{"formula": "zinc blende cadmium sulphide", "sg": "F-43m", "xc": "LDA", "conventional cell volume [Å³]": 195.2, "number of formula units Z": 4}
{"formula": "La4AlSbSe2", "sg": "P2/m", "xc": "HSE06", "unit-cell volume (8 atoms) [Å³]": 249.0}
{"formula": "HgGa4P4Te", "sg": "R3m", "xc": "GAM", "cell volume (hexagonal axes, 30 atoms) [Å³]": 710.7}
{"formula": "stannite copper zinc silicon selenide", "xc": "MACE-MPA-0 (machine-learned potential)", "volume of the unit cell (16 atoms) [Å³]": 350.4}
{"formula": "Mg6InGa6", "sg": "Immm", "xc": "r²SCAN", "unit-cell volume (Z = 2) [Å³]": 518.4}
{"formula": "VCrRuGa", "sg": "F-43m", "xc": "r²SCAN", "unit cell volume (16 atoms) [Å³]": 215.0, "volume per atom [Å³]": 13.44}
{"formula": "ScNi2P2", "sg": "I4/mmm", "xc": "PET-OMat-S (machine-learned potential)", "unit cell volume (10 atoms) [Å³]": 130.9}
{"formula": "LaZn5", "sg": "F-43m", "xc": "PBEsol", "conventional cell volume [Å³]": 430.7, "number of atoms in the cell": 24}
{"formula": "CaSrTi2O6", "sg": "P4/mmm", "xc": "PBEsol", "unit cell volume (10 atoms) [Å³]": 116.3}
{"formula": "Sc4Zr2Al2SiC", "sg": "I4/mmm", "xc": "LDA", "volume of the unit cell [Å³]": 399.0, "number of atoms in the cell": 20}
{"formula": "Ge4H11NO2Te", "sg": "Pmn21", "xc": "rVV10", "cell volume (Z = 2) [Å³]": 568.2, "volume per atom [Å³]": 14.95}
{"formula": "ZrO2 (zirconium dioxide)", "sg": "Pca21", "xc": "r²SCAN+rVV10", "unit cell volume (12 atoms) [Å³]": 135.6}
{"formula": "MgHg3S4", "sg": "C2/m", "xc": "LC-ωPBE", "unit cell volume (16 atoms) [Å³]": 338.6}
{"formula": "TiSe2 (titanium diselenide)", "sg": "Pbca", "xc": "r²SCAN", "cell volume V (24 atoms) [Å³]": 488.3}
{"formula": "FeZn6", "sg": "Fm-3m", "xc": "r²SCAN", "cell volume [Å³]": 406.0, "number of atoms in the cell": 28}
{"formula": "GaAl4P5", "sg": "R3m", "xc": "GFN1-xTB (tight binding)", "conventional cell volume (hexagonal axes) [Å³]": 649.0, "number of formula units Z": 3, "volume per atom [Å³]": 21.63}